First-principles data

| formula | symmetry | functional | remark | magnetic moment per formula unit [μB] |
|---|---|---|---|---|
| cubic Li2MnIn | F-43m | r²SCAN | - | 4.01 |
| trigonal SrInPuCl6 | P-31c | r2SCAN+U | - | 5.00 |
| Ti4AgCdC2 | P-6m2 | r²SCAN | the magnetic order is undecided | 0.55 |
| L21 Co2VAl | - | r²SCAN | - | 2.0 |
| CsAuO | I4/mmm | r²SCAN | - | 0.00 |
| orthorhombic Cr3PtAu4 | Cmmm | HSE | not the ground state | 13.63 |
| rhombohedral ZrMoMn2Ru4 | R-3m | GGA-PBEsol | another spin order may be lower | 7.96 |
| trigonal In2VTe4 | P-3m1 | r2SCAN+rVV10 | - | 0.00 |